MoRu<sub>2</sub>Zn in No. 123 by r2SCAN meta-GGA => cell volume (4 atoms) 56.12 Å³
NH4I in Imm2 by PET-MAD-S 1.6 (machine-learned potential) => unit cell volume 197.5 Å³, number of formula units Z 2
Y<sub>2</sub>Rh<sub>4</sub>ZnGe<sub>3</sub> in No. 115 by r2SCAN meta-GGA => volume of the unit cell (Z = 1) 174.4 Å³, volume per atom 17.44 Å³
Pt<sub>2</sub>PbSn<sub>2</sub> in No. 194 by DFT-LDA => cell volume V 216.4 Å³, number of atoms in the cell 10
LaAuNiZn in R3m by HSE03 => cell volume (hexagonal axes, 12 atoms) 245.4 Å³, volume per atom 20.45 Å³
Sr<sub>2</sub>Pt<sub>3</sub>O<sub>8</sub> in No. 166 by r²SCANh => cell volume (hexagonal axes, 39 atoms) 552.6 Å³, volume per atom 14.17 Å³
Ba3Zn2In9 in Immm by r2SCAN meta-GGA => unit-cell volume (28 atoms) 795.2 Å³
ScCrO<sub>3</sub> in No. 161 by PBE+U => unit cell volume (hexagonal axes, 30 atoms) 329.4 Å³
GaAlP<sub>2</sub> in No. 11 by DFT (PBEsol) => unit cell volume 164.4 Å³, number of atoms in the cell 8
C<sub>9</sub>H<sub>10</sub>N<sub>2</sub> in No. 4 by r²SCAN+D3(BJ) => unit cell volume 374.6 Å³, number of formula units Z 2
InGa<sub>3</sub>Se<sub>4</sub>I<sub>4</sub> in No. 1 by rVV10 => cell volume V 394.0 Å³, number of atoms in the cell 12
Zr<sub>2</sub>AuAg in No. 123 by EAM (force field) => unit cell volume 83.07 Å³, number of atoms in the cell 4
ScFeO3 in R-3c by CHGNet 0.3.0 (machine-learned potential) => volume of the conventional unit cell (hexagonal axes) 328.9 Å³, number of formula units Z 6
TaNbWSi6 in Fmm2 by r²SCAN+D3(BJ)-ATM => cell volume 504.7 Å³, number of formula units Z 4
PdAg in No. 59 by DFT-LDA => volume of the unit cell (4 atoms) 60.21 Å³
Mn3CoAl4 in P4/mmm by r2SCAN meta-GGA => volume of the conventional unit cell 103.0 Å³, number of atoms in the cell 8
C<sub>20</sub>H<sub>16</sub>MnN<sub>6</sub>O<sub>10</sub> in No. 2 by r²SCAN+rVV10 => unit cell volume 492.9 Å³, number of formula units Z 1
LaPd<sub>3</sub>O<sub>4</sub> in No. 223 by r2SCAN meta-GGA => unit-cell volume (Z = 2) 206.9 Å³
tetragonal perovskite SrHfO<sub>3</sub> by SevenNet-0+D3(BJ) (machine-learned potential) => volume of the unit cell (20 atoms) 273.6 Å³
Al<sub>2</sub>Ga<sub>2</sub>NAs<sub>3</sub> in No. 25 by r2SCAN meta-GGA => unit cell volume (8 atoms) 153.3 Å³
LaAgMgSe<sub>3</sub> in No. 62 by r²SCAN+rVV10 => unit-cell volume 569.5 Å³, number of formula units Z 4
Mn<sub>2</sub>CoNi in No. 123 by MEAM (force field) (remark: doubtful: it relaxed to a cell whose proportions differ from the given one's by over 8%) => volume of the unit cell (Z = 1) 45.94 Å³
YRu4P12 in Im-3 by r2SCAN meta-GGA => volume of the conventional unit cell (34 atoms) 520.7 Å³, volume per atom 15.32 Å³
In<sub>3</sub>Ga<sub>2</sub>As<sub>4</sub>P in No. 160 by PET-OMAD-S (machine-learned potential) => unit cell volume (hexagonal axes) 764.8 Å³, number of formula units Z 3